## PbGe(BO₃)₂ [R3̄]
DFT-HSE06 results
theoretical band-gap energy: 5.44 eV